La$_2$Mg$_2$Sb$_2$As (I4/mmm, tetragonal) by PBEsol -> volume of the conventional unit cell (14 atoms) 393.0 Å³, volume per atom 28.07 Å³
Bi2Te2S (C2/m) by MACE-MPA-0+D3(BJ) (machine-learned potential) -> unit cell volume 309.3 Å³, number of atoms in the cell 10
cadmium orthosilicate (Fddd, orthorhombic) by MACE-MPA-0 (machine-learned potential) -> unit cell volume (Z = 8) 733.1 Å³
W$_3$NbSe$_7$Te (P3m1, trigonal) by r2SCAN+D3(BJ) -> volume of the unit cell 256.8 Å³, number of atoms in the cell 12
ferrous fluoride (P4$_2$/mnm, tetragonal) by PBEsol (remark: not the ground state) -> volume of the conventional unit cell 70.04 Å³, number of formula units Z 2
MgBeC (F-43m) by WC -> unit cell volume (12 atoms) 119.3 Å³
VAlTe$_2$O$_8$ (P2$_1$/c, monoclinic) by revPBE (remark: it relaxed far from the starting structure) -> cell volume 799.7 Å³, number of atoms in the cell 48, volume per atom 16.66 Å³
HgCd$_3$Te$_4$ (P-43m, cubic) by Stillinger-Weber (force field) -> unit-cell volume (8 atoms) 271.3 Å³
Zr$_6$GeP$_2$ (P-62m, hexagonal) by r2SCAN -> unit cell volume (Z = 1) 173.3 Å³
Rh$_8$KSb$_5$ (P4/mmm, tetragonal) by r2SCAN -> unit cell volume 282.2 Å³, number of formula units Z 1
Pb$_2$Sr$_7$B$_2$N$_4$ (P4/nmm, tetragonal) by r2SCAN+rVV10 -> cell volume V 726.3 Å³, number of atoms in the cell 30
manganese(II) telluride (Fm-3m, cubic) by MACE-MPA-0 (machine-learned potential) (remark: not the ground state) -> unit cell volume 193.9 Å³, number of atoms in the cell 8
FeCo3 (P63/mmc) by PBEsol -> unit cell volume 84.79 Å³, number of formula units Z 2
Cu$_2$Mg$_3$As$_3$O$_{12}$ (C2/c, monoclinic) by r2SCAN+rVV10 -> unit cell volume 939.2 Å³, number of formula units Z 4
Cd$_4$Se$_3$S (Amm2, orthorhombic) by HSE06 -> unit cell volume (16 atoms) 473.3 Å³
V7MnO12 (R-3) by PBE+U -> cell volume V (hexagonal axes, 60 atoms) 638.4 Å³
VZrN$_2$ (Pmmn, orthorhombic) by PET-OMat-S (machine-learned potential) -> unit cell volume (8 atoms) 85.03 Å³
AuLa$_3$N$_3$ (P4/mmm, tetragonal) by HSE06 -> cell volume 128.1 Å³, number of formula units Z 1
In$_2$CuTi$_2$Zr (I4/mmm, tetragonal) by PET-OMat-S (machine-learned potential) -> unit cell volume (Z = 4) 447.2 Å³
Co3Se4 (C2/m) by r2SCAN -> volume of the conventional unit cell 236.3 Å³, number of atoms in the cell 14
NpOF (Pmmn) by r2SCAN -> unit-cell volume 92.58 Å³, number of atoms in the cell 6
InAsO$_4$·H$_2$O (P-1, triclinic) by r2SCAN -> cell volume (Z = 2) 198.0 Å³
In$_5$RbI$_6$ (C2/m, monoclinic) by r2SCAN+rVV10 -> cell volume V 1011 Å³, number of formula units Z 2
TiVO4 (P-421m) by SevenNet-0 (machine-learned potential) -> unit-cell volume 127.4 Å³, number of atoms in the cell 12
Mo$_4$RhCr$_3$Cu$_6$O$_{24}$ (R-3, rhombohedral) by r2SCANh -> unit cell volume (hexagonal axes) 1180 Å³, number of formula units Z 3
MoTa (Pm-3m, cubic) by rSCAN -> unit cell volume 33.24 Å³, number of atoms in the cell 2
Cu2O(SO4) (C2/m) by AM05 -> volume of the unit cell (32 atoms) 388.8 Å³
W$_2$Al (Fmmm, orthorhombic) by EAM (force field) (remark: doubtful: it relaxed to a cell whose proportions differ from the given one's by over 8%) -> unit cell volume 200.6 Å³, number of atoms in the cell 12, volume per atom 16.72 Å³
SnCdCu$_2$Te$_4$ (Aem2, orthorhombic) by HSE06 -> conventional cell volume 981.9 Å³, number of atoms in the cell 32
SnHgAs$_2$ (I-42d, tetragonal) by r2SCAN+rVV10 -> cell volume (Z = 4) 449.4 Å³
sodium potassium niobate (R3, rhombohedral) by SevenNet-l3i5 (machine-learned potential) -> unit cell volume (hexagonal axes, 30 atoms) 400.9 Å³, volume per atom 13.36 Å³
Ni$_2$PtW (I-4m2, tetragonal) by LDA -> unit cell volume (Z = 2) 100.0 Å³, volume per atom 12.50 Å³